First-principles data

Compound & Symmetry & Theory & Unit-cell volume (10 atoms) [Å³] \\
\hline
BaCo2GeSi & I4mm & r²SCAN & 191.2 \\
Al$_{5}$Ni$_{4}$Ru & P4/mmm, tetragonal & r²SCAN & 121.0 \\